ZnPb3S4 (space group C2/m) was studied in r²SCAN (remark: doubtful: it relaxed to a cell whose proportions differ from the given one's by over 8%), where its cell volume equals 412.4 Å³, its number of formula units Z equals 2 and its volume per atom equals 25.78 Å³.

SbB5N6 (space group P-6m2) was studied in r2SCAN+D3(BJ), where its unit cell volume equals 130.3 Å³ and its number of formula units Z equals 1.

Within r2SCAN+rVV10, RbCrSe2 (space group R3m) is found to have a unit-cell volume (hexagonal axes) of 293.2 Å³ and a number of formula units Z of 3.

CsFeO2 (space group Ima2) was studied in HSE, where its conventional cell volume equals 899.5 Å³ and its number of atoms in the cell equals 48.

Within HISS, B2AsP (space group Cm) is found to have a cell volume V of 198.4 Å³ and a number of formula units Z of 4.

ordered Mg0.5Zn0.5O (space group P4/mmm) was studied in PET-OMAD-S (machine-learned potential), where its cell volume equals 38.20 Å³ and its number of atoms in the cell equals 4.

Mg3Pd3Zn2 (space group Immm) was studied in r²SCAN, where its unit-cell volume (Z = 2) equals 245.6 Å³ and its volume per atom equals 15.35 Å³.

Within GGA-PBE, HgTe (space group P3221) is found to have a unit cell volume of 198.3 Å³ and a number of atoms in the cell of 6.

Within r2SCAN+D3(BJ), C12F8N4O2 (space group C2/m) is found to have a volume of the unit cell (52 atoms) of 601.4 Å³ and a volume per atom of 11.57 Å³.

SnGe (space group F-43m) was studied in GFN1-xTB (tight binding), where its volume of the conventional unit cell equals 226.2 Å³ and its number of formula units Z equals 4.

CsRuP (space group P4/nmm) was studied in r2SCAN+rVV10, where its cell volume V (Z = 2) equals 195.0 Å³.

Within PBE+U, K2NaFeF6 (space group Fm-3m) is found to have a cell volume (Z = 4) of 605.6 Å³.